Formula	Symmetry	Case	Functional	Remark	Result
Cs$_3$Tb$_2$DyS$_6$	C2/m, No. 12	H$_{\mathrm{i}}$ center	HSE06	4f levels left out	ε(+/-) − E$_v$ 2.09 eV; E$_c$ − ε(+/-) 0.90 eV
Bi$_2$TeO$_6$	P2$_1$/c, No. 14	Te$_{\mathrm{Bi}}$ center	r2SCAN with HSE06 band edges	further charges may be stable	ε(+/-) − E$_v$ 3.51 eV; E$_c$ − ε(+/-) 1.40 eV
potassium monouranate (K$_2$UO$_4$)	I4/mmm, No. 139	H$_{\mathrm{i}}$ center	HSE06	-	ε(+/0) − E$_v$ 2.37 eV; E$_c$ − ε(+/0) 1.54 eV
wurtzite AlN	P63mc	Mg on Al's site next to Zr on Al's site	HSE06	-	ε(+/0) − E$_v$ 0.23 eV; E$_c$ − ε(+/0) 5.37 eV; ε(0/-) − E$_v$ 5.06 eV; E$_c$ − ε(0/-) 0.54 eV
Bi$_4$(P$_2$Se$_6$)$_3$	P-1, No. 2	Br$_{\mathrm{Se}}$ center, Wyckoff position 2i (0.17, 0.78, 0.3)	r2SCAN+rVV10 with HSE06 band edges	-	ε(+/-) − E$_v$ 1.44 eV; E$_c$ − ε(+/-) 0.60 eV
Sc2(SeO3)3	P63/m	S on O's site, site 12i at 0.17 0.75 0.58	HSE06	further charges may be stable	ε(0/2-) − E$_v$ 4.43 eV; E$_c$ − ε(0/2-) 1.28 eV
SrSiO3	P-1	interstitial H	DD-RSH-CAM	-	ε(+/-) − E$_v$ 6.04 eV; E$_c$ − ε(+/-) 2.52 eV
Mg$_2$Zn$_3$SeS$_4$	I-4m2, No. 119	F$_{\mathrm{Se}}$ center	r2SCAN with HSE06 band edges	-	ε(+/0) − E$_v$ 2.56 eV; E$_c$ − ε(+/0) 0.97 eV; ε(0/-) − E$_v$ 3.21 eV; E$_c$ − ε(0/-) 0.32 eV
wurtzite BeO	P63mc	Li on Be's site next to a vacancy of Be	r2SCAN	Li_Be–v_Be(+1) can rearrange into a lower defect; Li_Be–v_Be can rearrange into a lower defect	ε(+/0) − E$_v$ -0.15 eV
Be$_2$TeSe	I-42d, No. 122	v$_{\mathrm{Se}}$ center	DD-RSH-CAM	-	ε(2+/+) − E$_v$ 1.66 eV; E$_c$ − ε(2+/+) 1.61 eV; ε(+/0) − E$_v$ 1.73 eV; E$_c$ − ε(+/0) 1.54 eV; ε(0/2-) − E$_v$ 2.78 eV; E$_c$ − ε(0/2-) 0.50 eV
LaTa3O9	Pnma	interstitial H	DD-RSH-CAM	-	ε(+/-) − E$_v$ 4.34 eV; E$_c$ − ε(+/-) 0.94 eV
BaSbO$_2$Cl	Cmcm, No. 63	v$_{\mathrm{O}}$ center	r2SCAN with HSE06 band edges	further charges may be stable	ε(2+/0) − E$_v$ 1.53 eV; E$_c$ − ε(2+/0) 2.45 eV; ε(0/-) − E$_v$ 3.41 eV; E$_c$ − ε(0/-) 0.57 eV; ε(-/2-) − E$_v$ 3.86 eV; E$_c$ − ε(-/2-) 0.12 eV
α-quartz SiO2	P3221	As on Si's site next to C on Si's site	r2SCAN	the host may rearrange around As_Si–C_Si(-1)	ε(+/-) − E$_v$ 3.02 eV
3R-MoTe2	R3m	Re on Mo's site	r2SCAN+rVV10 with HSE06 band edges	-	ε(+/0) − E$_v$ 0.88 eV; E$_c$ − ε(+/0) 0.37 eV
hafnium orthosilicate (HfSiO$_4$)	I4$_1$/amd, No. 141	(Al$_{\mathrm{Si}}$–N$_{\mathrm{O}}$) defect complex	PBE0	the host may rearrange around Al_Si–N_O(+2)	ε(3+/2+) − E$_v$ 2.41 eV; ε(2+/-) − E$_v$ 2.61 eV
ZnGa$_2$GeN$_4$	I-42m, No. 121	Ge$_{\mathrm{Ga}}$ center	HSE06	-	ε(+/0) − E$_v$ 2.96 eV; E$_c$ − ε(+/0) 0.03 eV